Simulation summary

Ca<sub>6</sub>CBi<sub>2</sub> (space group #225) by r2SCANh => calculated band gap 0.89 eV